Computed values

Compound & Symmetry & Method & Result \\
\hline
Pd$_{3}$Zr & Pm$\bar{3}$m, no. 221 & r²SCAN & ħω_p 2.62 eV; root-mean-square Fermi velocity 4.11 ×10⁵ m/s; bulk resistivity × electron mean free path 39.0 ×10⁻¹⁶ Ω m² \\
Co$_{6}$Nb$_{3}$Ta$_{4}$ & R$\bar{3}$m, no. 166 & r²SCAN & ħω_p 2.53 eV; root-mean-square Fermi velocity 1.96 ×10⁵ m/s; bulk resistivity × electron mean free path 16.2 ×10⁻¹⁶ Ω m²; minimum unscreened plasma frequency 2.33 eV; ħω_p (max) 2.63 eV; ρλ product along the best axis 15.1 ×10⁻¹⁶ Ω m² \\
La5Cu2Ga3Al15 & I4mm & r²SCAN & ħω_p 2.51 eV; root-mean-square Fermi velocity 3.15 ×10⁵ m/s; bulk resistivity × electron mean free path 27.6 ×10⁻¹⁶ Ω m²; minimum unscreened plasma frequency 2.29 eV; ħω_p (max) 2.61 eV; ρλ product along the best axis 25.3 ×10⁻¹⁶ Ω m² \\
SnRh$_{12}$Ti$_{3}$ & P4/mmm, no. 123 & r²SCAN & ħω_p 4.40 eV; root-mean-square Fermi velocity 3.56 ×10⁵ m/s; bulk resistivity × electron mean free path 10.0 ×10⁻¹⁶ Ω m²; minimum unscreened plasma frequency 3.40 eV; ħω_p (max) 4.82 eV; ρλ product along the best axis 8.49 ×10⁻¹⁶ Ω m² \\
ZnYGe & P6$_{3}$/mmc, no. 194 & r²SCAN & ħω_p 2.62 eV; root-mean-square Fermi velocity 5.51 ×10⁵ m/s; bulk resistivity × electron mean free path 41.0 ×10⁻¹⁶ Ω m²; minimum unscreened plasma frequency 1.81 eV; ħω_p (max) 2.95 eV; ρλ product along the best axis 33.0 ×10⁻¹⁶ Ω m² \\
ZnPd$_{6}$Co & P4/mmm, no. 123 & r²SCAN & ħω_p 5.52 eV; root-mean-square Fermi velocity 4.14 ×10⁵ m/s; bulk resistivity × electron mean free path 8.37 ×10⁻¹⁶ Ω m²; minimum unscreened plasma frequency 4.93 eV; ħω_p (max) 5.79 eV; ρλ product along the best axis 7.53 ×10⁻¹⁶ Ω m² \\
Al$_{3}$Ir$_{2}$NiTi$_{3}$ & P$\bar{6}$2m, no. 189 & r²SCAN & ħω_p 1.39 eV; root-mean-square Fermi velocity 2.53 ×10⁵ m/s; bulk resistivity × electron mean free path 65.5 ×10⁻¹⁶ Ω m²; minimum unscreened plasma frequency 0.87 eV; ħω_p (max) 2.07 eV; ρλ product along the best axis 31.0 ×10⁻¹⁶ Ω m² \\
SnBa$_{3}$P$_{3}$ & Pnma, no. 62 & r2SCAN+rVV10 & ħω_p 2.34 eV; root-mean-square Fermi velocity 9.79 ×10⁵ m/s; bulk resistivity × electron mean free path 87.5 ×10⁻¹⁶ Ω m²; minimum unscreened plasma frequency 0.17 eV; ħω_p (max) 4.05 eV; ρλ product along the best axis 29.4 ×10⁻¹⁶ Ω m² \\
GaCrV$_{4}$ & C2/m, no. 12 & r²SCAN & ħω_p 1.90 eV; root-mean-square Fermi velocity 1.71 ×10⁵ m/s; bulk resistivity × electron mean free path 25.2 ×10⁻¹⁶ Ω m²; minimum unscreened plasma frequency 1.66 eV; ħω_p (max) 2.27 eV; ρλ product along the best axis 18.4 ×10⁻¹⁶ Ω m² \\
PbNa$_{4}$ & I4/m, no. 87 & r²SCAN & ħω_p 2.38 eV; root-mean-square Fermi velocity 5.49 ×10⁵ m/s; bulk resistivity × electron mean free path 51.5 ×10⁻¹⁶ Ω m²; minimum unscreened plasma frequency 2.19 eV; ħω_p (max) 2.72 eV; ρλ product along the best axis 34.4 ×10⁻¹⁶ Ω m² \\
Ga$_{9}$AgMg$_{2}$ & P4/mmm, no. 123 & r²SCAN & ħω_p 8.29 eV; root-mean-square Fermi velocity 12.4 ×10⁵ m/s; bulk resistivity × electron mean free path 9.27 ×10⁻¹⁶ Ω m²; minimum unscreened plasma frequency 7.49 eV; ħω_p (max) 8.66 eV; ρλ product along the best axis 8.53 ×10⁻¹⁶ Ω m² \\
InPd$_{12}$Y$_{4}$ & Im$\bar{3}$m, no. 229 & r²SCAN & ħω_p 3.14 eV; root-mean-square Fermi velocity 6.67 ×10⁵ m/s; bulk resistivity × electron mean free path 35.1 ×10⁻¹⁶ Ω m² \\
ScNi2Si2 & I4/mmm & r²SCAN & ħω_p 5.06 eV; root-mean-square Fermi velocity 4.45 ×10⁵ m/s; bulk resistivity × electron mean free path 9.16 ×10⁻¹⁶ Ω m²; minimum unscreened plasma frequency 4.42 eV; ħω_p (max) 6.16 eV; ρλ product along the best axis 6.61 ×10⁻¹⁶ Ω m² \\
Mg5In2Sn & Immm & r²SCAN & ħω_p 7.26 eV; root-mean-square Fermi velocity 11.2 ×10⁵ m/s; bulk resistivity × electron mean free path 10.9 ×10⁻¹⁶ Ω m²; minimum unscreened plasma frequency 7.11 eV; ħω_p (max) 7.50 eV; ρλ product along the best axis 10.5 ×10⁻¹⁶ Ω m² \\
NiBiCa$_{2}$O$_{6}$ & P2$_{1}$/m, no. 11 & r2SCAN+U & ħω_p 0.78 eV; root-mean-square Fermi velocity 1.44 ×10⁵ m/s; bulk resistivity × electron mean free path 141 ×10⁻¹⁶ Ω m²; minimum unscreened plasma frequency 0.69 eV; ħω_p (max) 0.93 eV; ρλ product along the best axis 118 ×10⁻¹⁶ Ω m² \\
Ni$_{15}$Fe$_{2}$Ca$_{2}$ & R$\bar{3}$m, no. 166 & r²SCAN & ħω_p 3.45 eV; root-mean-square Fermi velocity 2.65 ×10⁵ m/s; bulk resistivity × electron mean free path 15.5 ×10⁻¹⁶ Ω m²; minimum unscreened plasma frequency 3.41 eV; ħω_p (max) 3.52 eV; ρλ product along the best axis 14.1 ×10⁻¹⁶ Ω m² \\
AgCuZrMg & F$\bar{4}$3m, no. 216 & r²SCAN & ħω_p 4.31 eV; root-mean-square Fermi velocity 5.50 ×10⁵ m/s; bulk resistivity × electron mean free path 15.2 ×10⁻¹⁶ Ω m² \\
CaCu2Ge2Y & P-3m1, trigonal & r²SCAN & ħω_p 3.61 eV; root-mean-square Fermi velocity 5.46 ×10⁵ m/s; bulk resistivity × electron mean free path 22.6 ×10⁻¹⁶ Ω m²; minimum unscreened plasma frequency 1.47 eV; ħω_p (max) 4.29 eV; ρλ product along the best axis 16.3 ×10⁻¹⁶ Ω m² \\
Sr3Pt2Ge4 & C2/m & r²SCAN & ħω_p 3.19 eV; root-mean-square Fermi velocity 4.94 ×10⁵ m/s; bulk resistivity × electron mean free path 25.2 ×10⁻¹⁶ Ω m²; minimum unscreened plasma frequency 2.05 eV; ħω_p (max) 4.10 eV; ρλ product along the best axis 16.2 ×10⁻¹⁶ Ω m² \\
In$_{3}$Ho & Pm$\bar{3}$m, no. 221 & r²SCAN & ħω_p 6.50 eV; root-mean-square Fermi velocity 9.02 ×10⁵ m/s; bulk resistivity × electron mean free path 11.4 ×10⁻¹⁶ Ω m² \\
BiAu$_{3}$ & Pmmn, no. 59 & r²SCAN & ħω_p 5.56 eV; root-mean-square Fermi velocity 8.07 ×10⁵ m/s; bulk resistivity × electron mean free path 13.7 ×10⁻¹⁶ Ω m²; minimum unscreened plasma frequency 5.09 eV; ħω_p (max) 6.14 eV; ρλ product along the best axis 11.4 ×10⁻¹⁶ Ω m² \\
Ga$_{7}$PtSr$_{2}$ & P$\bar{4}$m2, no. 115 & r²SCAN & ħω_p 4.97 eV; root-mean-square Fermi velocity 7.99 ×10⁵ m/s; bulk resistivity × electron mean free path 16.8 ×10⁻¹⁶ Ω m²; minimum unscreened plasma frequency 3.36 eV; ħω_p (max) 5.60 eV; ρλ product along the best axis 13.5 ×10⁻¹⁶ Ω m² \\
Pd$_{5}$Y$_{4}$Ca & P4/mmm, no. 123 & r²SCAN & ħω_p 5.53 eV; root-mean-square Fermi velocity 6.84 ×10⁵ m/s; bulk resistivity × electron mean free path 11.6 ×10⁻¹⁶ Ω m²; minimum unscreened plasma frequency 5.36 eV; ħω_p (max) 5.61 eV; ρλ product along the best axis 10.9 ×10⁻¹⁶ Ω m² \\
Ti2NiRh2 & Cmc21 & r²SCAN & ħω_p 2.00 eV; root-mean-square Fermi velocity 2.03 ×10⁵ m/s; bulk resistivity × electron mean free path 27.1 ×10⁻¹⁶ Ω m²; minimum unscreened plasma frequency 1.76 eV; ħω_p (max) 2.24 eV; ρλ product along the best axis 21.2 ×10⁻¹⁶ Ω m² \\
ZrEuSe$_{3}$ & Pnma, no. 62 & r²SCAN & ħω_p 0.59 eV; root-mean-square Fermi velocity 0.95 ×10⁵ m/s; bulk resistivity × electron mean free path 254 ×10⁻¹⁶ Ω m²; minimum unscreened plasma frequency 0.18 eV; ħω_p (max) 0.84 eV; ρλ product along the best axis 142 ×10⁻¹⁶ Ω m² \\
BaMg2Ir2 & I4/mmm & r²SCAN & ħω_p 1.54 eV; root-mean-square Fermi velocity 3.83 ×10⁵ m/s; bulk resistivity × electron mean free path 91.5 ×10⁻¹⁶ Ω m²; minimum unscreened plasma frequency 1.04 eV; ħω_p (max) 2.24 eV; ρλ product along the best axis 44.9 ×10⁻¹⁶ Ω m² \\
Ca5P3 & P63/mcm & r²SCAN & ħω_p 0.53 eV; root-mean-square Fermi velocity 2.26 ×10⁵ m/s; bulk resistivity × electron mean free path 416 ×10⁻¹⁶ Ω m²; minimum unscreened plasma frequency 0.37 eV; ħω_p (max) 0.75 eV; ρλ product along the best axis 233 ×10⁻¹⁶ Ω m² \\
ScCuAgSe$_{3}$ & Cmcm, no. 63 & r2SCAN+rVV10 & ħω_p 2.59 eV; root-mean-square Fermi velocity 3.15 ×10⁵ m/s; bulk resistivity × electron mean free path 24.3 ×10⁻¹⁶ Ω m²; minimum unscreened plasma frequency 1.31 eV; ħω_p (max) 3.43 eV; ρλ product along the best axis 13.7 ×10⁻¹⁶ Ω m² \\
Re$_{2}$BiO$_{6}$ & C2/c, no. 15 & r²SCAN & ħω_p 2.41 eV; root-mean-square Fermi velocity 3.35 ×10⁵ m/s; bulk resistivity × electron mean free path 30.2 ×10⁻¹⁶ Ω m²; minimum unscreened plasma frequency 0.76 eV; ħω_p (max) 2.91 eV; ρλ product along the best axis 19.5 ×10⁻¹⁶ Ω m² \\
CuPd$_{3}$Sr$_{4}$ & Pmm2, no. 25 & r²SCAN & ħω_p 3.51 eV; root-mean-square Fermi velocity 6.05 ×10⁵ m/s; bulk resistivity × electron mean free path 25.2 ×10⁻¹⁶ Ω m²; minimum unscreened plasma frequency 3.15 eV; ħω_p (max) 4.02 eV; ρλ product along the best axis 21.1 ×10⁻¹⁶ Ω m² \\
InZnCa$_{4}$ & C2/c, no. 15 & r²SCAN & ħω_p 2.18 eV; root-mean-square Fermi velocity 3.30 ×10⁵ m/s; bulk resistivity × electron mean free path 37.8 ×10⁻¹⁶ Ω m²; minimum unscreened plasma frequency 1.29 eV; ħω_p (max) 2.84 eV; ρλ product along the best axis 25.5 ×10⁻¹⁶ Ω m² \\
CaMg9Pt2 & I41/amd & r²SCAN & ħω_p 3.66 eV; root-mean-square Fermi velocity 4.50 ×10⁵ m/s; bulk resistivity × electron mean free path 17.9 ×10⁻¹⁶ Ω m²; minimum unscreened plasma frequency 3.37 eV; ħω_p (max) 3.80 eV; ρλ product along the best axis 17.1 ×10⁻¹⁶ Ω m² \\